First-principles data

| crystal | space group | case | functional | remark | result |
|---|---|---|---|---|---|
| Ba2HgS3 | Pnma | (101) surface, ending in Hg over 2 S, from the bulk band edges | HSE06 hybrid DFT | - | surface ionization energy 5.83 eV |
| α-quartz SiO2 | P3221 | P on Si's site next to a vacancy of O | r2SCAN meta-GGA | P_Si–v_O(+3) may not be converged; the host may rearrange around P_Si–v_O(+2) | (3+/2+) thermodynamic transition level above the valence band edge 0.01 eV |
| γ-Nb4N3 | #139 | substitutional C on the N site (site 2 of 2), 1 in 15 | r2SCAN meta-GGA | - | a 4.399 Å; cell length c 8.639 Å; average distance from the dopant site to its 6 nearest neighbors 2.168 Å; volumetric strain based on volume per atom 0.404 % |
| ZrSPo | Pnma | - | rVV10 | - | V/N 28.8 A^3/atom |
| tetragonal protactinium diphosphide (PaP2) | #129 | - | r2SCAN meta-GGA | - | electronic density of states N(EF) with SO coupling 0.58 per eV per atom |
| hexagonal Cs2NaP | #194 | - | vdW-DF3-opt2 | - | θD^el 138.9 K |
| triclinic CuTaF8 | #2 | - | r²SCAN+rVV10 | - | density 5.01 g/cm³; decomposition energy ΔEd (compound minus competing phases) 18 meV/atom; cohesive energy Ec 4.71 eV atom⁻¹ |
| monoclinic CaAg2HfO4 | #12 | - | r2SCAN meta-GGA | - | magnetic moment 0.00 Bohr magnetons per atom |
| orthorhombic Sr2YAlCr2O7 | #46 | - | HSE06 hybrid DFT | - | calculated minimum vertical gap between the valence and conduction bands 3.13 eV |
| tetragonal Ag2ZnGeTe4 | #82 | - | r²SCAN+rVV10 shifted to the HSE06 gap | - | refractive index extrapolated to infinite wavelength 3.25; ε∞ 10.5; index of refraction n for 589 nm light 2.85; long-wavelength birefringence 0.033; birefringence Δn at 589 nm 0.268; direct absorption onset at α = 1 μm⁻¹ 1.03 eV |
| cubic indium digermanate (In2Ge2O7) | #227 | In monovacancy, in the growth that favours it most | r²SCAN with HSE06 band edges | - | ΔHf (EF = E_VBM + Eg/2) 4.64 eV |
| Cs2KMn(CN)6 | P21/c | - | r2SCAN meta-GGA | - | μ_0M_s 0.066 T |